Computed values

AgAlSe₂ (space group R3̄m, no. 166); r²SCAN; net moment 0.00 μB/formula unit
CrAu5 (space group Pm); BEEF-vdW; net moment 0.00 μB/formula unit
Ba₂CuO₂Br (space group R3̄m, no. 166); HSEsol; net moment 0.00 μB/formula unit
LiZn₂Ge (space group Fm3̄m, no. 225); r²SCAN; net moment 0.00 μB/formula unit
Nd₂Cu₂Hg (space group Cmmm, no. 65); r²SCAN (remark: 4f moments left out); net moment 0.00 μB/formula unit
NaPtO₃ (space group R3̄, no. 148); r²SCAN; net moment 1.0 μB/formula unit
TlYBr₄ (space group P2/c, no. 13); r2SCAN+rVV10; net moment 0.00 μB/formula unit
Ni₄InSn₃ (space group Pmmn, no. 59); r²SCAN; net moment 0.00 μB/formula unit
Pd₄Sn (space group I4/m, no. 87); r²SCAN; net moment 0.00 μB/formula unit
RuCo2AgCu4 (space group R-3m); GGA-PBEsol (remark: another spin order may be lower); net moment 4.25 μB/formula unit
CuScTeS (space group P21/m); r²SCAN; net moment 0.00 μB/formula unit
WFeGe (space group F-43m); r²SCAN; net moment 0.00 μB/formula unit
BaPd₃Ti₄O₁₂ (space group I23, no. 197); r²SCAN; net moment 0.00 μB/formula unit
BaHg₂Sb₂ (space group P3̄m1, no. 164); r²SCAN; net moment 0.00 μB/formula unit
MgB₇ (space group Imma, no. 74); r²SCAN; net moment 0.00 μB/formula unit
FeIr₃Ga₂ (space group P4/mmm, no. 123); HLE17; net moment 4.18 μB/formula unit
Y₂MgGeO₆ (space group P2₁/c, no. 14); HSEsol; net moment 0.00 μB/formula unit
Li₈Mg₃Zn₃S₁₀ (space group Pmm2, no. 25); r²SCAN; net moment 0.00 μB/formula unit
ZrFe₆Al₆ (space group Immm, no. 71); r²SCAN; net moment 12.01 μB/formula unit
rutile NiF2 (space group P42/mnm); LAK; net moment 0.00 μB/formula unit
HfVO₄ (space group R3̄m, no. 166); r²SCAN (remark: another spin order may be lower); net moment 1.00 μB/formula unit
YMgPd (space group P6̄2m, no. 189); r²SCAN; net moment 0.00 μB/formula unit
ZrCoGe₂ (space group P4/nmm, no. 129); r²SCAN; net moment 0.00 μB/formula unit
Fe2Pt2PdNi (space group P4mm); r²SCAN (remark: another spin order may be lower); net moment 8.12 μB/formula unit